DFT results

1. CdBr2Cl3 (P-1): HSE06 calculated minimum direct energy gap 2.60 eV, calculated SOC-corrected band gap 2.52 eV
2. K₂CaMgF₆ (P4/mmm): HSE06 calculated minimum direct energy gap 8.90 eV, calculated SOC-corrected band gap 8.69 eV
3. CsNa₂Sn₂Cl₇ (Imm2): HSE06 calculated minimum direct energy gap 2.26 eV, calculated SOC-corrected band gap 2.07 eV, calculated spin-orbit-corrected direct band-gap energy 2.07 eV
4. Ba₂InZrS₅ (Cmc2₁): HSE06 calculated minimum direct energy gap 0.46 eV
5. Cu₂CdSnSeS₃ (Cm): r2SCANh calculated minimum direct energy gap 0.90 eV, ρ_calc 5.04 g/cm3, energy relative to competing phases 3 meV/atom
6. Na₉O₂Br₃ (P3̄m1): r²SCAN calculated minimum direct energy gap 1.32 eV
7. AgCrTiS₄ (I2₁2₁2₁): HSE06 calculated minimum direct energy gap 0.68 eV
8. KSrBr3 (R-3): HSE06 calculated minimum direct energy gap 5.81 eV, calculated SOC-corrected band gap 5.66 eV, calculated spin-orbit-corrected direct band-gap energy 5.66 eV